Formula  Symmetry  Functional  Resistivity times mean free path along worst axis [×10⁻¹⁶ Ω m²]
CaIrIn₅  P4/mmm  r²SCAN  22.2